Computed values

Within r2SCAN meta-GGA, Al1 P1 S3 Se1 (P1) is found to have a unit cell volume of 143.1 Å³, a number of formula units Z of 1 and a volume per atom of 23.85 Å³.